Simulation summary

When half-Heusler DyNiSb is calculated with rev-vdW-DF2, the unit cell volume (12 atoms) is 250.4 Å³. When eta-AuSn4 (Ccce, #68) is calculated with PET-OMAD-S (machine-learned potential), the volume of the unit cell is 495.9 Å³ and the number of formula units Z is 4. We ran r2SCAN meta-GGA on Mg5PtV12O36 (P-1, #2) and found that its unit cell volume is 609.7 Å³ and its number of formula units Z is 1. When BaAs2Te4 (Fdd2, #43) is calculated with r2SCAN+rVV10, the conventional cell volume is 1859 Å³, the number of formula units Z is 8 and the volume per atom is 33.20 Å³.